DFT results

InPt2Mg (P4/mmm, no. 123) / LDA / energy of formation -0.70 eV per atom